r2SCAN+rVV10 predicts that C12H32CaO19 in C2, no. 5 has an energy above the convex hull of 148 meV/atom, an E_coh per atom of 4.34 eV atom⁻¹ and a density of 1.73 g cm⁻³. r2SCAN+rVV10 predicts that C6H16Cl2N2O3 in P21, no. 4 has a hole effective mass at 4 degrees from the crystallographic a direction of 7.1 m0, an effective mass of holes in the b direction of 10 m0 and a hole effective mass at 4° from the normal to the ab plane of 33 m0.